Calculated properties

When Zr2C in Pnma is calculated with r²SCAN, the real part of the dielectric constant at a wavelength of 633 nm is 2.9 and the imaginary part of the dielectric function at 633 nm is 11.

We ran r²SCAN on HfTa2Mn3 in P4/mmm and found that its bulk modulus K is 218 GPa.

We ran GGA-PBEsol on orthorhombic ordered ZnS₀.₅Se₀.₅ in Pmc2₁ and found that its minimum optical phonon frequency ω_min at the Γ point (imaginary modes negative) is 54.67 cm⁻¹, its direction-averaged lattice contribution to the thermal conductivity at 300 K is 16.44 W/m-K and its lattice thermal conductivity (κxx + κyy + κzz)/3 at 300 K with one isotope per element is 17.25 W/m-K.

We ran HSE on monoclinic Fe₂P₂O₇ (ferrous pyrophosphate) in P2₁/c and found that its largest single-site spin moment (m_max) is 3.551 Bohr magnetons.

We ran r2SCAN + SOC on holes in monoclinic BS₂F₃ in C2/c and found that its thermopower S with 1e+18 carriers/cm³ at 300 K is 682 uV/K, its thermopower S with 1e+19 carriers/cm³ at 300 K is 484 uV/K, its thermopower S with 1e+20 carriers/cm³ at 300 K is 289 uV/K and its thermopower S with 1e+21 carriers/cm³ at 300 K is 109 uV/K.

When CuNiFeF6 in P42nm is calculated with r2SCAN+U, the ⟨V_Bader⟩(Cu) is 9.3 Å3, the ⟨V_Bader⟩(Ni) is 8.8 Å3, the ⟨V_Bader⟩(Fe) is 9.2 Å3 and the ⟨V_Bader⟩(F) is 12.7 Å3.

We ran r²SCAN on tetragonal Ta₈Fe in I4/mmm and found that its Ta 5d contribution to N(EF) in states per eV per Ta atom is 0.89 and its Fe 3d contribution to N(EF) in states per eV per Fe atom is 0.74.

We ran r2SCAN+rVV10 on Cs2Zn2CrTe4 in C2/m and found that its energy above hull (E_hull) is 26 meV per atom, its cohesive energy is 2.87 eV/atom, its density ρ is 5.33 g/cm^3 and its formation energy with SOC is -0.788 eV/atom.

When tin-119 Mössbauer spectra of Remeika phase La₃Rh₄Sn₁₃ is calculated with r²SCAN, the mean isomer shift δ with respect to CaSnO₃ or SnO₂ is 2.17 mm/s.

We ran r2SCAN+U on tetragonal BaCu₃O₄ in P4/mmm and found that its density ρ is 5.44 g/cm^3.

We ran N12-SX on monoclinic RbSnH₂ in C2 (remark: doubtful) and found that its directional harmonic mean hole mass ⟨1/mh*⟩⁻¹ is 1.416 m_e.

We ran r²SCAN on monoclinic Cs₃Gd(PO₄)₂ in P2₁ and found that its VB1–VB2 splitting in the spin channel of the VBM is 0.00 eV and its magnitude of the VBM offset between spin channels is 0.03 eV.

When orthorhombic CuScSnTe₃ in Cmcm is calculated with r2SCAN+rVV10, the energy above hull (E_hull) is 46 meV per atom, the cohesive energy is 3.89 eV/atom, the density ρ is 6.44 g/cm^3 and the formation energy with SOC is -0.657 eV/atom.

In experiments on W2C (phase not stated), the work function is 3.8 eV. We ran r²SCAN on the (10-11) surface of W2C in P-31m and found that its WF is 4.01 eV.

We ran r2SCAN+U on ZnCoF4 in P21/c and found that its m*h,∥c is 12 m_e and its effective hole mass parallel to b is 12 m_e.

When orthorhombic Cs₃AuBr in Ama2 is calculated with r2SCAN+rVV10, the electric field gradient Vzz at Br is -0.56 ×10²¹ V/m², the asymmetry parameter of the electric field gradient at Br is 0.75, the magnitude of CQ(Br) is 4.18 MHz and the highest nuclear quadrupole resonance frequency of bromine is 2.27 MHz.